DFT results

MgSc2ZrN4 [I-42m] by LDA -> E$_{f}$ -1.75 eV atom⁻¹
AgCuF$_{4}$ [P2$_{1}$] by r2SCAN -> E$_{f}$ -1.57 eV atom⁻¹
Hf$_{2}$TiAl [P4/mmm] by RPA@r2SCAN -> E$_{f}$ -0.21 eV atom⁻¹
Sr2RhAu [P21/m] by r2SCAN -> E$_{f}$ -0.50 eV atom⁻¹
Ba$_{2}$TaO$_{4}$ [I4/mmm] by r2SCAN -> E$_{f}$ -3.05 eV atom⁻¹
Cu$_{3}$PdSbSe$_{5}$ [P2$_{1}$/m] by r2SCAN+rVV10 -> E$_{f}$ -0.21 eV atom⁻¹
Ba$_{3}$PdIn [C2/m] by r2SCAN -> E$_{f}$ -0.43 eV atom⁻¹
TlGeS$_{2}$ [Pnma] by r2SCAN+rVV10 -> E$_{f}$ -0.46 eV atom⁻¹
Ga$_{2}$TaSe$_{5}$ [P1] by r2SCAN+rVV10 -> E$_{f}$ -0.72 eV atom⁻¹
CaAgYZn [P4mm] by LAK (remark: doubtful: it includes the strain energy of another functional's geometry) -> E$_{f}$ -0.25 eV atom⁻¹
Mg$_{6}$ZnIn [P$\bar{6}$m2] by r2SCAN -> E$_{f}$ -0.06 eV atom⁻¹
V$_{3}$Cr$_{2}$Al [P4/mmm] by r2SCAN -> E$_{f}$ -0.06 eV atom⁻¹
C$_{17}$H$_{14}$ClNO$_{2}$ [P$\bar{1}$] by r2SCAN+rVV10 -> E$_{f}$ -0.07 eV atom⁻¹
SrPtGa$_{3}$ [I4mm] by HSE06 -> E$_{f}$ -0.73 eV atom⁻¹
CrPd14Ge [P4/mmm] by r2SCAN -> E$_{f}$ -0.13 eV atom⁻¹
MoTeSe [Pnnm] by r2SCAN+rVV10 -> E$_{f}$ -0.52 eV atom⁻¹
Ti$_{5}$Si$_{0.75}$Ga$_{2.25}$ [P6$_{3}$/mcm], random substitutional alloy by r2SCAN -> E$_{f}$ -0.56 eV atom⁻¹
SnZrSSe$_{3}$ [P2$_{1}$/m] by rev-vdW-DF2 -> E$_{f}$ -0.88 eV atom⁻¹
V$_{5}$W$_{3}$ [P4/mmm] by RPA@r2SCAN -> E$_{f}$ -0.02 eV atom⁻¹
TiCr$_{2}$B$_{4}$ [Immm] by r2SCAN -> E$_{f}$ -0.67 eV atom⁻¹
C$_{6}$H$_{4}$BClF$_{3}$NO$_{2}$ [C2/c] by r2SCAN+D3(BJ) -> E$_{f}$ -0.84 eV atom⁻¹
Cd$_{2}$AlSbSe$_{2}$ [P3m1] by r2SCAN+rVV10 -> E$_{f}$ -0.58 eV atom⁻¹
Li2HfF6 [P312] by PBEsol -> E$_{f}$ -3.44 eV atom⁻¹
Y$_{2}$S$_{2}$Te [Immm] by PBEsol -> E$_{f}$ -1.89 eV atom⁻¹